Simulation summary

[r²SCAN] Sr2CuO2Cl2 (I4/mmm), at 600 K: median vg (heat carriers, highest-κ direction) = 2.5 km s⁻¹, κ-weighted median phonon lifetime for transport along the most conductive direction = 2.3 ps
[r²SCAN] FrGaO2 (Ima2): electron effective mass along a = 0.28 m0, effective mass of electrons along the crystallographic b axis = 0.29 m0, effective mass of electrons along the crystallographic c axis = 0.29 m0